Within r2SCAN, the (20-21) surface of C14 HfAl2 (space group P63/mmc) is found to have a surface energy of 1.76 J/m².
Within r²SCAN+rVV10, a (1 0 1)-oriented surface of CaNi₂Cu₄ (space group I4/mmm) (thickness t = 3.8 Å) is found to have a surface energy of 1.98 J/m².
A (1 1 0)-oriented surface of Y₅Sb₄S (space group I4/m) (YSb termination above Sb) was studied in r²SCAN+rVV10, where its surface energy equals 1.09 J/m².
Within r2SCAN, the (010) surface of Ag2AlF6 (space group P21/c) (ending in half a plane of F over F, F, Ag, Al, Ag, F, F, 2 F and F) is found to have a surface energy of 0.29 J/m².
A (0001)-oriented surface of FeCu₂Al₄ (space group R-3m) (thickness t = 19.7 Å) was studied in MS-B86bl (remark: doubtful: it includes the strain energy of another functional's geometry), where its surface energy equals 1.34 J/m².
Within r2SCAN, a (1 1 0)-oriented surface of Ag₂MgGeS₄ (space group Pmn2₁) (Mg termination above S) is found to have a surface energy of 0.32 J/m².
Within r2SCAN, a (3 1 0)-oriented surface of Li₈Al (space group I4/mmm) is found to have a surface energy of 0.57 J/m².
The (012) surface of NbW9 (space group P-1) was studied in r2SCAN, where its surface energy equals 3.45 J/m².
Within PBEsol, the (100) surface of WFeIr2 (space group I4/mmm) (5.7 Å film) is found to have a surface energy of 3.55 J/m².
A (20-23)-oriented surface of BaCuGa (space group P6₃/mmc) was studied in r2SCAN, where its surface energy equals 0.66 J/m².
A (3 1 0)-oriented surface of Cs₂CdPb (space group Cmcm) was studied in r²SCAN+rVV10, where its surface energy equals 0.28 J/m².
Within r²SCAN+rVV10, a (0 1 3)-oriented surface of scandium sesquiselenide (space group Fddd) is found to have a surface energy of 0.62 J/m².